[r2SCAN] Ca₂LaAl₆ (P6/mmm): volume = 23.5 Å³ per atom
[r²SCAN+D3(BJ)] Bi₄Se₃Te₃ (R3m): volume = 31.8 Å³ per atom